{"compound": "HoScO3", "space_group": "Pnma", "method": "the Bethe-Salpeter equation for an X-ray absorption spectrum (on r²SCAN's bands)", "remark": "at one of O's 2 sites", "σ_abs at the first O K-edge XAS peak (BSE) [Mb]": 1.86}